crystal; symmetry; theory; mean in-plane effective mass of electrons m_e* [m0]
CdLaAsI2; R3m, no. 160; r²SCAN+rVV10; 1.11
Y2CI2; R-3m; r²SCAN+rVV10; 0.37